Computed values

compound & symmetry & theory & principal EFG component Vzz at the N site [×10²¹ V/m²] & asymmetry parameter of the electric field gradient at N & N quadrupolar coupling constant CQ (absolute value) [MHz] & frequency of the uppermost N NQR line [MHz] \\
\hline
(NH₄)₂Cd₃(SO₄)₃(OH)₂·2H₂O & Cmc2₁, #36 & r²SCAN+rVV10 & 0.50 & 0.74 & 0.245 & 0.229 \\